When holes in Ag3CuS2 [I41/a] is calculated with r²SCAN + spin-orbit coupling (remark: The undoped crystal's own electrons and holes change the coefficient by 10 μV/K or more up to 10¹⁸ per cm³ at 900 K, and the second set's often at heavier doping and lower temperature too. Those values hang on the gap, and on giving electrons and holes the same relaxation time. r2SCAN usually makes a gap too narrow. HSE06 gives these bands a gap of 1.94 eV), the maximum PF/τ at 300 K is 28 ×10¹⁰ W/(m K² s), the maximum PF/τ at 600 K is 37 ×10¹⁰ W/(m K² s) and the maximum PF/τ at 900 K is 43 ×10¹⁰ W/(m K² s). We ran HSE06 + spin-orbit coupling on electrons in Zn(NH3)CO3 [Pna21] and found that its maximum PF/τ at 600 K is 9.2 ×10¹⁰ W/(m K² s) and its maximum PF/τ at 900 K is 17 ×10¹⁰ W/(m K² s). When electrons in YCuOSe [P4/nmm] is calculated with HSE06 + spin-orbit coupling, the maximum PF/τ at 300 K is 2.2 ×10¹⁰ W/(m K² s), the maximum PF/τ at 600 K is 14 ×10¹⁰ W/(m K² s) and the maximum PF/τ at 900 K is 39 ×10¹⁰ W/(m K² s). When negative charge carriers (e⁻) in monoclinic Sr2Bi2O2Te3 [No. 12] is calculated with HSE06 + spin-orbit coupling, the maximum PF/τ at 300 K is 25 ×10¹⁰ W/(m K² s) and the maximum PF/τ at 600 K is 54 ×10¹⁰ W/(m K² s). When negative charge carriers (e⁻) in defect chalcopyrite CdAl2S4 is calculated with r²SCAN + spin-orbit coupling, the maximum PF/τ at 300 K is 2.2 ×10¹⁰ W/(m K² s), the maximum PF/τ at 600 K is 6.0 ×10¹⁰ W/(m K² s) and the maximum PF/τ at 900 K is 15 ×10¹⁰ W/(m K² s). We ran r²SCAN + spin-orbit coupling on mobile holes (h⁺) in orthorhombic CaTeO4 [No. 60] (remark: The holes are so heavy that they may hop rather than move in bands, which the calculation assumes) and found that its maximum PF/τ at 300 K is 8.9 ×10¹⁰ W/(m K² s), its maximum PF/τ at 600 K is 13 ×10¹⁰ W/(m K² s) and its maximum PF/τ at 900 K is 14 ×10¹⁰ W/(m K² s). When negative charge carriers (e⁻) in orthorhombic Ba2SrO3 [No. 70] is calculated with r²SCAN + spin-orbit coupling, the maximum PF/τ at 300 K is 11 ×10¹⁰ W/(m K² s), the maximum PF/τ at 600 K is 29 ×10¹⁰ W/(m K² s) and the maximum PF/τ at 900 K is 47 ×10¹⁰ W/(m K² s). We ran HSE06 + spin-orbit coupling on mobile holes (h⁺) in rhombohedral Sr3CaPtO6 [No. 167] (remark: The holes are so heavy that they may hop rather than move in bands, which the calculation assumes) and found that its maximum PF/τ at 300 K is 6.0 ×10¹⁰ W/(m K² s), its maximum PF/τ at 600 K is 5.1 ×10¹⁰ W/(m K² s) and its maximum PF/τ at 900 K is 4.4 ×10¹⁰ W/(m K² s).